DFT results

formula  space group  method  remark  result
Ag2 Hg1 S4 Si1  I-42m, #121  GGA-PBEsol  -  unit cell volume (16 atoms) 347.4 Å³; volume per atom 21.71 Å³
As1 C4 Cr6 P3 Ti2  Cm, #8  r²SCAN  doubtful  volume of the conventional unit cell (32 atoms) 372.7 Å³
NbPdBe7  R-3m  r2SCAN+rVV10  -  unit cell volume (hexagonal axes, 54 atoms) 517.9 Å³
Si-III  -  EDIP (force field)  -  cell volume V (16 atoms) 299.3 Å³
CoPtIr2Ge2Si6  Pm  GGA-PBEsol  -  conventional cell volume 182.2 Å³; number of atoms in the cell 12
Co2 Cu6 Ni5 Pt3  P1, #1  GGA-PBEsol  -  unit cell volume 187.7 Å³; number of atoms in the cell 16
Ba2 Bi1 O6 Pt1  Fm-3m, #225  r²SCAN  -  unit-cell volume 600.8 Å³; number of formula units Z 4
SrMgTi2O6  P4mm  GGA-PBEsol  -  conventional cell volume 121.0 Å³; number of formula units Z 1
As1 Te1  Fm-3m, #225  GGA-PBEsol  -  volume of the conventional unit cell 199.3 Å³; number of formula units Z 4
Hf2 Pt1 V3  R-3m, #166  GGA-PBEsol  -  volume of the conventional unit cell (hexagonal axes) 286.3 Å³; number of atoms in the cell 18; volume per atom 15.91 Å³
Mg2SnSiP4  I-4  SevenNet-0 (machine-learned potential)  -  unit cell volume 374.4 Å³; number of atoms in the cell 16
Mg2 Nd1 Ni9  R-3m, #166  r²SCAN  -  unit cell volume (hexagonal axes) 477.4 Å³; number of formula units Z 3; volume per atom 13.26 Å³
Ge3 Sn1  R-3m, #166  SevenNet-l3i5 (machine-learned potential)  -  unit-cell volume (hexagonal axes) 636.2 Å³; number of formula units Z 6
Ag2 Al3 La1  P6/mmm, #191  GGA-PBEsol  -  unit cell volume 116.4 Å³; number of formula units Z 1
Br8 K1 Np1 Tl2  C2/m, #12  r2SCAN+rVV10  -  unit cell volume (48 atoms) 1783 Å³
Cd1 K1 S4 Sn1 Tl1  I222, #23  r²SCAN  -  conventional cell volume 414.4 Å³; number of formula units Z 2